First-principles data

Pt<sub>3</sub>Sn(111) in contact with MgO(001)
functional: r2SCAN+rVV10
remark: this method failed a lab check: a work of adhesion's change between two substrates
W<sub>sep</sub>: 0.85 J m-2
work of adhesion (limited to the metal's work of cohesion): 0.85 J m-2
Young's contact angle: 120 °

orthorhombic OsAs<sub>2</sub>(010) on cubic CdS(110)
functional: r2SCAN+rVV10
W<sub>sep</sub>: 0.62 J m-2
minimum interfacial distance: 2.23 angstrom
interface dipole: -0.11 eV

cubic CsBr(110) on antifluorite Na<sub>2</sub>Te(111), lattice match 3
functional: r2SCAN+rVV10
W<sub>sep</sub>: 0.294 J m-2
minimum interfacial distance: 2.82 angstrom
interface dipole: -0.274 eV

W(110) in contact with TiSi-terminated Ti<sub>5</sub>Si<sub>3</sub>(10−11)
functional: r2SCAN+rVV10
W<sub>sep</sub>: 4.00 J m-2
work of adhesion (limited to the metal's work of cohesion): 4.00 J m-2
Young's contact angle: 89 °
interfacial distance: 1.75 angstrom

orthorhombic GeSe(100) on orthorhombic Sr<sub>3</sub>P<sub>4</sub>(010)
functional: r2SCAN+rVV10
W<sub>sep</sub>: 0.70 J m-2
minimum interfacial distance: 2.49 angstrom
interface dipole: 1.39 eV

C2/m NbSb2(10-1) on Fddd TiGe2(111)
functional: r2SCAN+rVV10
W<sub>sep</sub>: 1.40 J m-2
minimum interfacial distance: 2.55 angstrom
work function difference (NbSb<sub>2</sub> minus TiGe<sub>2</sub>): 0.377 eV

R-3m RbErO2(10-14) on Pnma PbCl2(001)
functional: r2SCAN+rVV10
W<sub>sep</sub>: 0.760 J m-2
minimum interfacial distance: 2.28 angstrom
interface dipole: -1.66 eV

Pnma BaCl2(001) on F-43m GaAs(111)B
functional: r2SCAN+rVV10
W<sub>sep</sub>: 0.461 J m-2
minimum interfacial distance: 2.36 angstrom
interface dipole: -1.16 eV